First-principles data

r²SCAN+U run on BaCrV2O8 [P-3m1] finished: theoretical density = 3.84 g cm⁻³
r²SCAN+rVV10 run on Ge5Se6 [C2/m] finished: theoretical density = 5.67 g cm⁻³, energy relative to competing phases = 88 meV per atom, cohesive energy (E_coh) = 3.49 eV atom⁻¹, N(EF) = 0.36 per eV per atom